Calculated properties

Mg<sub>3</sub>Rh<sub>4</sub>Ga in R-3m
functional: r2SCAN meta-GGA
formation energy: -0.61 eV/atom

ordered In<sub>0.5</sub>Ga<sub>0.5</sub>As in P3m1
functional: MACE-MPA-0 (machine-learned potential)
lowest optical phonon at the zone centre (negative if imaginary): 51.20 cm⁻¹

AgIn<sub>3</sub>As<sub>2</sub>Se<sub>2</sub> in P-4m2
functional: N12-SX
calculated smallest direct gap: 0.474 eV
hole mass (harmonic mean over directions): 0.129 m_e

Ta2AlCo5 in C222, -1.2% uniaxial strain along [100]
functional: EAM (force field)
lowest optical phonon at the zone centre (negative if imaginary): 68.98 cm⁻¹

CdZrN<sub>2</sub> in P3m1
functional: r2SCAN meta-GGA
density: 6.921 g/cm³
mean distance to the nearest neighbour: 2.192 Å
lattice constant a: 3.347 Å
lattice constant c: 5.731 Å
mean distance from the Cd site to its 4 nearest neighbours: 2.299 Å

Cs<sub>5</sub>BiMo<sub>4</sub>O<sub>16</sub> in C2/c, molybdenum antisite on the bismuth site, growth conditions most conducive to defect formation
functional: r2SCAN with HSE06 band edges
formation energy with Fermi level at valence band top (charge +3): -4.94 eV
formation energy with Fermi level at valence band top (charge +2): -3.80 eV
formation energy with Fermi level at valence band top (charge +1): -1.89 eV
formation energy with Fermi level at valence band top (charge 0): 0.84 eV

SrCuPF in P4/nmm
functional: PET-MAD-S 1.6 (machine-learned potential)
shear modulus (Hill average): 33.74 GPa
Young's modulus (Hill average): 87.97 GPa
elastic constant C11: 126.0 GPa
elastic constant C12: 44.03 GPa
elastic constant C13: 59.76 GPa
elastic constant C33: 94.66 GPa

C15 ZrZn<sub>2</sub>(100) in Fd-3m, outermost layer Zr, subsurface 2 Zn
functional: r2SCAN meta-GGA
work function: 3.16 eV

YTcRu in Ima2, spin-orbit: if heavy
functional: r2SCAN with the coupling to phonons
Sommerfeld coefficient γ in r2SCAN, with any correction for spin-orbit coupling: 11.16 mJ/(mol K²)

Ca<sub>2</sub>Pd<sub>3</sub>Al in R-3m
functional: r2SCAN meta-GGA
reflectance (450 nm): 44 %
reflectance (550 nm): 65 %
reflectance (633 nm): 69 %
reflectance (650 nm): 70 %

LiSiF<sub>5</sub> in C2/c
functional: r2SCAN meta-GGA
field gradient Vzz (Li): 0.052 ×10²¹ V/m²
field gradient's asymmetry (Li): 0.20
quadrupole coupling size (Li): 0.050 MHz
highest NQR line (Li): 0.025 MHz
field gradient Vzz (Si): 5.81 ×10²¹ V/m²
field gradient's asymmetry (Si): 0.14

MnPaNpO<sub>6</sub> in P2<sub>1</sub>/c
functional: r2SCAN+U
sizes of spin moments (with spin-orbit coupling, Mn): 3.98 μB
sizes of spin moments (with spin-orbit coupling, Np): 1.69 μB